First-principles data

Q: What does r²SCAN give for Cs2CeO3 (cesium cerium oxide) [Cmc2_1, No. 36]?
A: The stabilisation energy of the self-trapped hole relative to the delocalised hole is 0.51 eV and the self-trapped hole (STH) level above E_v is 1.23 eV.

Q: What does r²SCAN give for rhombohedral yttrium oxyfluoride?
A: The stabilisation energy of the self-trapped hole relative to the delocalised hole is 0.97 eV and the self-trapped hole (STH) level above E_v is 2.80 eV.